Calculated properties

Formula & Space group & Case & Theory & Remark & Result \\
\hline
WMoS4 & Cmm2 & holes & r2SCAN+SOC & The undoped crystal's own electrons and holes change the coefficient by 10 μV/K or more up to 10¹⁸ per cm³ at 900 K, and the second set's often at heavier doping and lower temperature too. Those values hang on the gap, and on giving electrons and holes the same relaxation time. r2SCAN usually makes a gap too narrow. HSE06 gives these bands a gap of 1.49 eV & highest power factor over relaxation time (with a coefficient of at least 100 microvolt per K, 900 K) 21 ×10¹⁰ W/(m K² s) \\
Ni6 Y3 Zn2 & Im-3m & - & r2SCAN+rVV10 & - & bulk modulus 114 GPa \\
Al3 B1 C1 & P6$_{3}$/mmc & (0001) face & r²SCAN & may be polar & surface energy 1.81 J/m2 \\
PtSi(001) contact to Si(001) with gallium substituted for silicon at the interface & - & areal density 0.84 × 10¹⁴ cm⁻² & r²SCAN & an idealized interface; this method failed its lab check & energy relative to the main interface site (in place of Si, in the interior of PtSi) -0.04 eV \\
face-centered cubic Rh (111)/orthorhombic ScAlO$_{3}$ (100) stack & - & - & r2SCAN+rVV10 with HSE06 band edges & this method failed a lab check: a barrier's change between two metals on one substrate & electron barrier 2.87 eV; hole barrier 3.66 eV \\
C8H8AgN3O3 & P-1 & - & r2SCAN+rVV10 shifted to the HSE06 gap & - & onset of direct absorption at 1 per μm 3.91 eV; computed onset above band gap 0.10 eV; onset of direct absorption at 10 per μm 4.03 eV; direct absorption at 589 nm 0.00 per μm; efficiency of an ideal solar cell 0.5 μm thick by direct absorption 0.1 % \\
amorphous Ti$_{0.72}$Ta$_{0.28}$O$_{2.14}$ & - & - & r2SCAN+rVV10 & a learned potential made the glass; this method failed its lab check; its conductivities tend to be low & Allen-Feldman thermal conductivity (600 K) 1.16 W/(m K) \\
C$_{8}$H$_{22}$I$_{4}$N$_{2}$Pb & P2$_{1}$/c & - & r2SCAN+rVV10 & - & elastic constant (C46) -0.9 GPa \\